Co1 O8 Ta2 Zn2 in C2/c was studied in r²SCAN+U, where its Co magnetic moment equals 2.63 μ_B.

Within linear response in r²SCAN, C5 Ti4 W1 in R3̄m is found to have a dimensionless e-ph coupling constant of 0.60.

PdAs₂ in contact with Si (001) was studied in r²SCAN, where its energy per unit interface area equals 0.84 J/m².

Within r²SCAN with HSE06 band edges, Nb vacancy in Bi7Nb3O18 in P1 (site 1a at 0.43 0.96 0.41) (remark: further charges may be stable) is found to have a ZPL energy for electron capture by the -1 charge state of 1.99 eV, a relaxation energy E_rel (electron capture, initial charge -1) of 1.38 eV, an average vibrational quantum for electron capture by a centre of charge -1 of 73 meV and a classical barrier for nonradiative electron capture in the -1 charge state of 0.07 eV.

InOF (100) on a MgSiAs₂ (110) substrate was studied in r²SCAN+rVV10 with HSE06 band edges, where its valence band offset ΔEv (positive if lower in MgSiAs₂) equals -3.10 eV and its conduction band offset ΔEc (positive if lower in MgSiAs₂) equals -1.72 eV.

Within r²SCAN, Na1 Ni4 S2 in Cmmm is found to have a PDOS(EF) of nickel 3d orbitals per eV per atom of Ni of 0.57 and a PDOS(EF) of sulfur 3p orbitals per eV per atom of S of 0.30.

Within r²SCAN, Al1 Ga3 Ni3 in Ia3̄d is found to have a total magnetic moment per atom of 0.00 Bohr magnetons per atom.

a-Si₀.₈₂Ta₀.₁₃Mg₀.₀₅O₁.₀₂₉N₀.₆₅₈ was studied in a learned potential, where its density equals 3.462 g/cm3, its total atom concentration equals 76.281 atoms/nm³ and its average coordination number of the cations equals 4.159.

Within r²SCAN+U, Ni1 O6 Ti1 W1 in P4₂nm is found to have a largest atom-resolved magnetic moment of 1.69 μ_B, a magnetization of 0.00 T and an energy gain of the FM state over the most stable alternative spin configuration of -4 meV per magnetic atom.

Within r²SCAN, Mg3ZnGa4 in C2/m is found to have a λ_dip (reflectance) of 690 nm and a dip reflectivity R_dip of 72 %.

Ge3 Zr5 in P6₃/mcm (300 K) was studied in r²SCAN (remark: metallic, and in good metals electrons carry most of the heat; the lattice part leaves out scattering by electrons, so may be too high), where its κe (Wiedemann–Franz, 300 K) equals 17 W/m·K, its phononic part of the thermal conductivity for heat flow along the crystallographic a axis equals 10 W/m·K, its κph ∥ b equals 10 W/m·K and its lattice thermal conductivity κl in the c direction equals 15 W/m·K.

Ir1 Ni1 Zn2 in P4/mmm was studied in r²SCAN, where its resistivity temperature coefficient α at 300 K equals 0.35 % per K, its 77 K resistivity equals 0.88 μΩ-cm, its 8 nm wire resistivity at 300 K along the best of three axes equals 17 μΩ-cm, its electronic mean free path λ at T = 300 K weighted by contribution to the current equals 28 nm, its transport relaxation time τtr (Drude model, 300 K) equals 33 fs and its κe (Wiedemann–Franz, 300 K) equals 160 W/m·K.

Mobile electrons in Al1 Pt2 Sb1 Zr2 in I4̄2d was studied in r²SCAN + SOC (remark: The undoped crystal's own electrons and holes change the coefficient by 10 μV/K or more up to 10¹⁸ per cm³ at 900 K, and the second set's often at heavier doping and lower temperature too. Those values hang on the gap, and on giving electrons and holes the same relaxation time. HSE06 gives these bands a gap of 1.33 eV), where its Seebeck coefficient at 600 K and a carrier concentration of 1e+18 cm⁻³ equals -687 μV/K, its Seebeck coefficient at 600 K and a carrier concentration of 1e+19 cm⁻³ equals -489 μV/K, its Seebeck coefficient at 600 K and a carrier concentration of 1e+20 cm⁻³ equals -295 μV/K and its Seebeck coefficient at 600 K and a carrier concentration of 1e+21 cm⁻³ equals -122 μV/K.

Within r²SCAN, tantalum dioxide in Pbca (600 K) is found to have a cubic-to-harmonic force ratio in percent at classical thermal displacements of 22, a Γ_4ph as a percentage of Γ_total for heat-carrying phonons of 5 and a coherences' conductivity κC as a percentage of total lattice thermal conductivity of 10.

Within LDA, chalcopyrite copper gallium selenide ((110) biaxial strain, ε = +2.25%) is found to have a wavenumber of the lowest-lying optical phonon at the Brillouin zone centre (negative if imaginary) of 70.59 1/cm.

Within r²SCAN+U shifted to the HSE06 gap, Ga1 O3 V1 in Pnma is found to have a direct absorption onset at α = 1 μm⁻¹ of 2.88 eV, a calculated offset of the absorption onset above the band gap of 0.27 eV, a direct absorption onset at α = 10 μm⁻¹ of 2.97 eV, an absorption coefficient at 589 nm from direct transitions of 0.00 per μm and an ideal solar cell efficiency for a 0.5 μm thick absorber with direct absorption only of 5.5 %.